Calculated properties

| formula | space group | method | result |
|---|---|---|---|
| monoclinic CoZr$_{2}$S$_{4}$ | Cm, #8 | r2SCAN | mean Bader basin volume (Co) 12.2 Å³; mean Bader basin volume (Zr) 12.6 Å³; mean Bader basin volume (S) 24.6 Å³ |
| hexagonal Cs$_{2}$C$_{2}$ | P$\bar{6}$2m, #189 | r2SCAN | mean Bader basin volume (Cs) 40.1 Å³; mean Bader basin volume (C) 23.6 Å³ |
| cubic CaPd$_{4}$Sn$_{12}$ | Im$\bar{3}$, #204 | r2SCAN | mean Bader basin volume (Ca) 16.7 Å³; mean Bader basin volume (Pd) 21.9 Å³; mean Bader basin volume (Sn) 26.5 Å³ |
| Ca4Al3Ge | Pmm2 | r2SCAN | mean Bader basin volume (Ca) 16.4 Å³; mean Bader basin volume (Al) 37.0 Å³; mean Bader basin volume (Ge) 42.9 Å³ |